LDA run on Au5Ag6Ga (No. 71), (001) facet, thickness t = 11.9 Å finished: electronic density of states near the Fermi level (within about 0.2 eV) = 0.331 states/eV per atom
HSE06 run on ScCu4In (No. 216), uniaxially strained by +2.4% along [001] finished: electronic density of states near the Fermi level (within about 0.2 eV) = 0.073 states/eV per atom, E_strained − E_unstrained = 3.254 meV per atom, axial stress under uniaxial loading (tensile positive) = 3.024 GPa
HISS run on Ba2AuSe (Cmcm), (001) surface, 11.8 Å film finished: electronic density of states near the Fermi level (within about 0.2 eV) = 0.545 states/eV per atom
HSE12s run on PtAl3 (R-3m) finished: electronic density of states near the Fermi level (within about 0.2 eV) = 0.200 states/eV per atom, average electron speed at the Fermi level = 8.262 10⁵ m/s